Calculated properties

r2SCAN meta-GGA run on ZrNiGe₄ in P4/mmm finished: conventional cell volume = 106.1 Å³, number of atoms in the cell = 6, volume per atom = 17.69 Å³
DFT-LDA run on Mg₂HfO₄ in C2/m finished: conventional cell volume = 174.4 Å³, number of atoms in the cell = 14
r2SCAN meta-GGA run on Ni2GaS3 in I-4m2 finished: conventional cell volume (Z = 2) = 207.4 Å³
SG4 run on FrRbAg₂TeSe in C2/m finished: conventional cell volume = 787.5 Å³, number of atoms in the cell = 24, volume per atom = 32.81 Å³
r²SCAN+rVV10 run on zinc-blende RuC finished: conventional cell volume (8 atoms) = 92.48 Å³
MACE-MPA-0 (machine-learned potential) run on Rb₂SrZn₂Se₄ in C2/m finished: conventional cell volume (18 atoms) = 552.1 Å³
MACE-MPA-0 (machine-learned potential) run on Ir₂Al₃ in P-3m1 finished: conventional cell volume (5 atoms) = 79.25 Å³, volume per atom = 15.85 Å³
r2SCAN meta-GGA run on Ti₂Sn in P6₃/mmc finished: conventional cell volume = 109.2 Å³, number of formula units Z = 2
r2SCAN meta-GGA run on CoNi₂Au₆Ga₆ in R3 finished: conventional cell volume (hexagonal axes) = 746.1 Å³, number of formula units Z = 3
GGA-PBEsol run on InGaAlN3 in P3m1 finished: conventional cell volume = 74.32 Å³, number of atoms in the cell = 6, volume per atom = 12.39 Å³
r²SCAN+rVV10 run on Rb₂ScInBr₆ in R-3 finished: conventional cell volume (hexagonal axes, 30 atoms) = 1056 Å³
r²SCAN0 run on orthorhombic SiSe₂ finished: conventional cell volume (12 atoms) = 367.3 Å³, volume per atom = 30.61 Å³
PET-OMat-S (machine-learned potential) run on In₂GaAs₂Sb in P3m1 finished: conventional cell volume = 179.7 Å³, number of atoms in the cell = 6
r2SCAN meta-GGA run on SrAl₂HfO₆ in R32 finished: conventional cell volume (hexagonal axes, 30 atoms) = 304.7 Å³
r²SCAN0 run on CrNiF₆ in R-3 finished: conventional cell volume (hexagonal axes, 24 atoms) = 277.5 Å³, volume per atom = 11.56 Å³
GFN1-xTB (tight binding) run on NbSi3C4 in P3m1 finished: conventional cell volume = 191.1 Å³, number of atoms in the cell = 16, volume per atom = 11.94 Å³
PET-OMAD-S (machine-learned potential) run on Cd3Zn3S4Se2 in P3m1 finished: conventional cell volume (Z = 1) = 275.4 Å³
r2SCAN meta-GGA run on KSbClF₃ in Pbca finished: conventional cell volume = 950.4 Å³, number of formula units Z = 8
HSE06+D3 run on In2AlAsSe3 in P3m1 finished: conventional cell volume = 174.3 Å³, number of atoms in the cell = 7
GGA-PBEsol run on ordered Si₄Sn₀.₅Ge₂.₅C in Fmm2 finished: conventional cell volume = 1198 Å³, number of atoms in the cell = 64
r2SCAN meta-GGA run on Li2HgSiTe4 in I-42m finished: conventional cell volume = 489.5 Å³, number of formula units Z = 2
r²SCAN+rVV10 run on PtSi₂P₂ in Cc finished: conventional cell volume (20 atoms) = 340.6 Å³
r²SCAN+rVV10 run on Hg₂SeIBr in C2/m finished: conventional cell volume = 652.2 Å³, number of atoms in the cell = 20, volume per atom = 32.61 Å³
r²SCAN+rVV10 run on CaPbSe₂ in P4/mmm finished: conventional cell volume (4 atoms) = 110.4 Å³